Calculated properties

compound	space group	theory	result
Mn4Al13Ge4	F-43m	DFT (PBE)	cell volume V 1317 Å³; number of formula units Z 4
tetragonal Co₂NiAl	I4/mmm	DFT (PBEsol)	cell volume V 87.51 Å³; number of formula units Z 2; volume per atom 10.94 Å³
MgAg2SnS4	P-42m	DFT (PBEsol)	cell volume V (8 atoms) 185.5 Å³
trigonal PdTeSe	P3m1	DFT (PBEsol)	cell volume V (3 atoms) 64.24 Å³